First-principles data

* IrPd3Ga4 (R3): r2SCAN G-modulus 54.0 GPa, E 146 GPa, Poisson ratio (ν) 0.35, ρ_calc 11.2 g cm⁻³, incompressibility K 167 GPa, universal anisotropy index A^U 0.02
* IrO2F (Cc), at 600 K: r2SCAN (remark: metallic, and in good metals electrons carry most of the heat; the lattice part leaves out scattering by electrons, so may be too high) phonon thermal conductivity in the a direction inside one 100 nm grain 6.1 W/mK, b-axis lattice thermal conductivity of a single 100 nm grain 6.1 W/mK, intragrain lattice thermal conductivity along c for a grain size of 100 nm 8.1 W/mK
* InGa4I5 (Immm): HSE06 calculated smallest direct gap 1.63 eV, calculated band gap with SOC 1.52 eV, calculated Eg^dir (with SOC) 1.58 eV
* ZnInAlTeSe3 (P1), conduction electrons: HSE06 with spin–orbit coupling peak τ-scaled power factor σS²/τ at 300 K 3.5 ×10¹⁰ W/(m K² s), peak τ-scaled power factor σS²/τ at 600 K 14 ×10¹⁰ W/(m K² s), peak τ-scaled power factor σS²/τ at 900 K 29 ×10¹⁰ W/(m K² s)